Computed values

r2SCAN meta-GGA predicts that a dilute Sn solute in Ti5MoN6 (space group C2/m, monoclinic) has a heat of solution of Sn of 3.66 eV, a heat of solution of Sn at saturation of 3.66 eV and a change of volume by one atom of Sn of 7.1 Å³.